Computed values

Cu2Co (space group No. 139)
functional: RPBE
remark: another spin order may be lower
net moment per formula unit: 1.57 μB

Sc2GeS5 (space group No. 44)
functional: r²SCAN
total spin moment: 0.00 μB per formula unit

CoZn3N (space group No. 123)
functional: HSE12s
remark: another spin order may be lower
total magnetic moment per formula unit: 2.20 μB

NpSr2Tl2O6 (space group No. 12)
functional: r²SCAN
net moment per formula unit: 1.00 μB

Ti4MnTe8 (space group No. 12)
functional: r²SCAN+rVV10
magnetic moment: 2.83 μB per formula unit

Ga4TeSe3 (space group No. 186)
functional: r²SCAN+D4
total spin moment: 0.00 μB per formula unit

SrBa2Ge2O7 (space group No. 139)
functional: r²SCAN
magnetic moment: 0.00 μB per formula unit

P2H (space group No. 12)
functional: optB88-vdW
total spin moment: 0.00 μB/formula unit

Al2GaZn4Li3Si10S10 (space group No. 8)
functional: r²SCAN+rVV10
total magnetic moment per formula unit: 0.00 μB

NpAc2O6 (space group No. 58)
functional: r²SCAN+U
total magnetic moment: 1.00 μB per formula unit

Cs3NaU2Te6 (space group C2/m)
functional: r²SCAN+rVV10
total magnetic moment per formula unit: 4.00 μB

damiaoite (In2Pt)
functional: r²SCAN+rVV10
total magnetic moment: 0.00 μB/formula unit

Mg4NiO5 (space group C2/m)
functional: r²SCAN+U
total spin moment: 2.0 μB/formula unit

InAs5O9 (space group No. 147)
functional: r²SCAN+rVV10
total magnetic moment: 0.00 μB/formula unit

Heusler NbCo2Al (space group Fm-3m)
functional: TM
net magnetic moment: 2.0 μB per formula unit

rutile hafnium oxide (space group No. 136)
functional: GGA-PBEsol
total magnetic moment per formula unit: 0.00 μB

BeEuSiO4 (space group No. 82)
functional: r²SCAN
net moment m per formula unit: 7.0 μ_B

CsGd3CCl6 (space group C2/m)
functional: r²SCAN+rVV10
net moment per formula unit: 0.00 μB

FeMn2B2 (space group No. 127)
functional: GGA-PBEsol
net moment per formula unit: 4.45 μB

Sn4Pt4Mn3Li (space group No. 215)
functional: HSE12s
remark: another spin order may be lower
magnetic moment: 13.64 μB/formula unit

Ta2Hf2Mg3S8 (space group No. 8)
functional: r²SCAN
magnetic moment per formula unit: 0.00 μB

PtSr4BO3N (space group No. 44)
functional: r²SCAN+rVV10
total magnetic moment: 0.00 μB per formula unit

NiPd7 (space group No. 225)
functional: HSE
magnetic moment: 3.88 μB/formula unit

MoFeMn2O6 (space group No. 146)
functional: GGA-PBEsol
remark: doubtful: the run may have ended in a false, metastable or unconverged electronic or spin state
net magnetic moment: 9.75 μB per formula unit